Ge3C (space group P3m1, trigonal), -2.4% biaxial strain in (10-10), no Poisson relaxation / TASK / density of states N(E) averaged over approximately E_F ± 0.2 eV: 0.097 states/eV per atom
AlVO4 (aluminum vanadate) (space group I-4, tetragonal) / r2SCAN (remark: signs depend on the cell's orientation) / clamped-ion electro-optic coefficient r51: -1.78 pm/V / clamped-ion electro-optic coefficient r13: -1.78 pm/V / clamped-ion electro-optic coefficient r41: -0.51 pm/V / clamped-ion electro-optic coefficient r63: -0.51 pm/V